Calculated properties

Compound, Symmetry, Theory, Result
Dy3GaO6, Cmc21, r2SCAN meta-GGA, C11 275 GPa; C12 86.4 GPa; C13 98.2 GPa; C22 261 GPa; C23 96.5 GPa; C33 321 GPa
PdP3, Im-3, r2SCAN meta-GGA, C11 202 GPa; C12 71.7 GPa; C44 54.2 GPa
TiRh6Zn5, Cmmm, r2SCAN meta-GGA, C44 106 GPa; C55 104 GPa; C66 57.1 GPa
SrGa2Ge2O8, P2_1/c, r2SCAN meta-GGA, C11 121 GPa; C12 51.4 GPa; C13 60.8 GPa; C22 119 GPa; C23 49.9 GPa; C33 81.9 GPa
Mg8Al3, P-1, r2SCAN meta-GGA, C24 -5.0 GPa; C25 -4.0 GPa; C26 1.3 GPa; C34 -2.1 GPa; C35 1.5 GPa; C36 0.5 GPa
La2InSi, Amm2, r2SCAN meta-GGA, C44 30.0 GPa; C55 28.8 GPa; C66 60.4 GPa
Cs2NaCrH6, P-3m1, r2SCAN meta-GGA, C11 26.3 GPa; C12 8.9 GPa; C13 -1.7 GPa; C33 40.8 GPa; C44 3.3 GPa; C14 0.3 GPa
Y3P2S, Immm, r2SCAN meta-GGA, C11 176 GPa; C12 29.5 GPa; C13 72.9 GPa; C22 226 GPa; C23 29.3 GPa; C33 173 GPa
C16H14BaO8, C2/c, r2SCAN+rVV10, C46 -0.6 GPa
Sr2Rh12Ge7, P-6, r2SCAN meta-GGA, C11 244 GPa; C12 134 GPa; C13 133 GPa; C33 229 GPa; C44 88.3 GPa
Ba2GeSbAs, P2_1/m, r2SCAN+rVV10, C44 15.5 GPa; C55 3.6 GPa; C66 10.5 GPa; C15 -2.5 GPa; C25 1.4 GPa; C35 4.4 GPa
CaAu2Sn3, C2/m, r2SCAN meta-GGA, C11 101 GPa; C12 48.3 GPa; C13 39.7 GPa; C22 89.1 GPa; C23 53.3 GPa; C33 78.2 GPa
Bi2Cu5B4O14, P-1, r2SCAN meta-GGA, C44 66.0 GPa; C55 24.5 GPa; C66 29.1 GPa; C14 1.2 GPa; C15 -5.8 GPa; C16 -6.8 GPa
skutterudite Co2Ge3Te3, -, r2SCAN meta-GGA, C15 0.7 GPa
Bi2InSe4Cl, C2/m, r2SCAN+rVV10, C11 67.0 GPa; C12 32.9 GPa; C13 25.0 GPa; C22 95.1 GPa; C23 29.7 GPa; C33 73.9 GPa
Ca2AuGe, P2_1/m, r2SCAN meta-GGA, C46 1.2 GPa
PdPtAgSb, F-43m, r2SCAN meta-GGA, C11 157 GPa; C12 142 GPa; C44 46.3 GPa
C16H20CuN14, P-1, r2SCAN+rVV10, C24 0.1 GPa; C25 -2.3 GPa; C26 -0.5 GPa; C34 0.0 GPa; C35 10.3 GPa; C36 0.4 GPa
NiGaBO4, Cmcm, r2SCAN+U, C44 92.6 GPa; C55 61.7 GPa; C66 61.2 GPa
Ca2Ta2O7, C2/m, r2SCAN meta-GGA, C44 37.5 GPa; C55 44.7 GPa; C66 32.3 GPa; C15 -17.0 GPa; C25 16.8 GPa; C35 -2.4 GPa
Ba5(BO3)3Cl, C222_1, r2SCAN meta-GGA, C44 21.8 GPa; C55 24.6 GPa; C66 18.1 GPa
Rh3Pt7, C2/m, r2SCAN meta-GGA, C46 0.4 GPa
BaIn4, P-1, r2SCAN meta-GGA, C44 25.2 GPa; C55 25.7 GPa; C14 1.9 GPa; C15 -0.2 GPa; C24 1.8 GPa
Mg2NiCu3, R-3m, r2SCAN meta-GGA, C11 189 GPa; C12 77.2 GPa; C13 71.0 GPa; C33 194 GPa; C44 46.8 GPa; C14 10.1 GPa
Y3Pt2ZnIn3, P-62m, r2SCAN meta-GGA, C11 160 GPa; C12 52.3 GPa; C13 82.0 GPa; C33 112 GPa; C44 60.5 GPa
LaCo2Ru, R-3m, r2SCAN meta-GGA, C11 237 GPa; C12 98.6 GPa; C13 40.1 GPa; C33 169 GPa; C44 16.1 GPa; C14 9.1 GPa
Cs2Ni2Mo3O12, P2_13, r2SCAN+U, C11 99.1 GPa; C12 25.2 GPa; C44 29.3 GPa
monoclinic Bi3FeMo2O12, -, r2SCAN+U, C44 36.1 GPa; C55 28.3 GPa; C66 36.4 GPa; C15 -15.1 GPa; C25 3.0 GPa; C35 7.0 GPa
Mg6Si2N, Fm-3m, r2SCAN meta-GGA, C11 114 GPa; C12 45.7 GPa; C44 55.9 GPa
Cs3SmP2S8, P2_1/c, r2SCAN+rVV10, C11 44.8 GPa; C12 8.4 GPa; C13 12.4 GPa; C22 51.7 GPa; C23 10.7 GPa; C33 36.1 GPa
Ba6SeS3Br2, C2/m, r2SCAN+rVV10, C11 68.8 GPa; C12 21.8 GPa; C13 32.5 GPa; C22 69.0 GPa; C23 32.5 GPa; C33 57.3 GPa
CsLiBr2, P4/nmm, r2SCAN+rVV10, C11 29.3 GPa; C12 24.2 GPa; C13 5.0 GPa; C33 37.8 GPa; C44 3.8 GPa; C66 22.3 GPa